crystal & symmetry & case & method & result \\
\hline
rubidium lithium zirconium sulfide (Rb$_{2}$Li$_{2}$ZrS$_{4}$) & C2/m & - & HSE06 & computed least direct gap 2.26 eV; computed band gap with spin-orbit coupling 2.25 eV \\
intermetallic Mn$_{2}$Fe$_{3}$Al$_{3}$ & Immm & - & r²SCAN & volume 13 Å³ per atom \\
strontium rhodium indium germanide (SrRh$_{2}$InGe) & P4/nmm & - & r²SCAN & electrons per atom (filled shells, Ge 4s) 1.5; band centre from the Fermi level (filled shells, Ge 4s) -9.31 eV; electrons per atom (filled shells, Ge 4p) 2.9; band centre from the Fermi level (filled shells, Ge 4p) -3.53 eV \\
CsNaPo & P4/nmm & - & B1WC & computed band gap 2.2 eV \\
hafnium zirconium oxide (HfZrO$_{4}$) & Cmmm & - & r²SCAN & hole Frohlich coupling 3.43; hole polaron binding 298 meV; hole polaron mass 4.2 m_e; mean longitudinal polar phonon 83 meV \\
copper palladium iridium sulfide (CuPdIrS$_{4}$) & Imma & - & r²SCAN & mean Bader basin volume (Cu) 14.3 Å³; mean Bader basin volume (Pd) 13.9 Å³; mean Bader basin volume (Ir) 15.2 Å³; mean Bader basin volume (S) 19.5 Å³ \\
intermetallic YCuSn & P6$_{3}$/mmc & - & r²SCAN & computed band gap 0.0 eV \\
calcium magnesium nitride (Ca$_{6}$Mg$_{2}$N) & Fm$\bar{3}$m & - & r²SCAN & magnetisation 0.040 T; spin polarisation at Fermi level 17 % \\
SrZnAsF & P4/nmm & holes & HSE06+SOC & Seebeck coefficient at 900 K (doping 1e+18 per cm³) 694 μV/K; Seebeck coefficient at 900 K (doping 1e+19 per cm³) 497 μV/K; Seebeck coefficient at 900 K (doping 1e+20 per cm³) 302 μV/K; Seebeck coefficient at 900 K (doping 1e+21 per cm³) 120 μV/K \\
sodium nickel iron oxide (Na$_{3}$Ni$_{2}$FeO$_{6}$) & C2/m & - & r2SCAN+SOC & magnetic anisotropy constant 0.013 MJ/m³; magnetic anisotropy energy 0.0034 meV per magnetic atom \\
Ba2P2O7 & Pnma & - & HSE06 & computed band gap 7.0 eV \\
intermetallic ScMgAl$_{2}$ & P4/mmm & - & r²SCAN & unscreened plasma energy of free electrons 5.12 eV; least unscreened plasma energy over polarisations 5.07 eV; lowest plasmon 14.24 eV; plasmonic quality −ε1/ε2 at 633 nm 0.08; sunlight absorbed by an opaque piece 41 %; daylight through a 10 nm film 18 % \\